chromium(II) orthosilicate (space group Fddd, No. 70); r2SCAN+U; square root of the per-axis mean-square displacement (MSD) of Cr at 298 K: 0.078 Å; square root of the per-axis mean-square displacement (MSD) of Si at 298 K: 0.062 Å; square root of the per-axis mean-square displacement (MSD) of O at 298 K: 0.083 Å
SrHgPaBr6 (space group P-31c); r2SCAN+rVV10; magnitude of e²qQ/h at the Br site: 47.9 MHz; highest NQR transition frequency for Br: 26.2 MHz